Calculated properties

At the HISS level, Hf2GeAs3 (P-4m2, No. 115) shows a unit cell volume (6 atoms) of 110.1 Å³.